Computed values

Ac$_{3}$Al$_{2}$CrO$_{9}$ (P$\bar{3}$m1) | r²SCAN+U | Cr spin moment magnitude (with SOC) 2.39 μB